BaYFe$_{2}$O$_{5}$ in Pmma, orthorhombic was studied in r²SCAN+U (remark: has imaginary modes; without LO-TO splitting), where its maximum zone-center phonon frequency (no LO-TO splitting) equals 638 cm^-1.
Cs2H2S in C2/c was studied in WC (remark: doubtful), where its hole effective mass m$_{h}$* harmonically averaged over directions equals 1.858 mₑ.
Within r2SCAN meta-GGA, LiRh$_{4}$In$_{3}$ in I4/mmm, tetragonal is found to have an interband imaginary permittivity ε″ at 0.5 eV of 15, an interband imaginary permittivity ε″ at 0.75 eV of 18, an interband imaginary permittivity ε″ at 1 eV of 19, an interband imaginary permittivity ε″ at 1.25 eV of 22, an interband imaginary permittivity ε″ at 1.5 eV of 20 and an interband imaginary permittivity ε″ at 2 eV of 19.
Bi$_{2}$MnScO$_{6}$ in C2/c, monoclinic was studied in r²SCAN+U, where its highest spin moment in any atom-centred sphere equals 3.34 μ_B and its energy of the lowest competing magnetic order relative to the lowest altermagnetic order equals -3.2 meV per magnetic atom.
Within r2SCAN meta-GGA, ZrIrCu$_{4}$ in F$\bar{4}$3m, cubic is found to have an electronic density of states at the Fermi level N(E$_{F}$) of 0.82 per eV per atom.
Within r²SCAN+rVV10, KNdTe$_{4}$ in P4/nbm, tetragonal (remark: 4f levels left out) is found to have an energy above the convex hull of 0.0 meV per atom, a theoretical density of 5.54 g/cc and a spin-orbit-corrected formation energy per atom of -1.127 eV per atom.
Within r²SCAN+rVV10, CoSn-type RhPb (10$\bar{1}$0) is found to have a work function Φ of 4.04 eV.
A tantalum antisite on the indium site in double perovskite Ba$_{2}$InTaO$_{6}$ was studied in r²SCAN with HSE06 band edges (remark: further charges may be stable), where its luminescence band width at 300 K for capture of a hole by the defect with charge +1 equals 0.65 eV.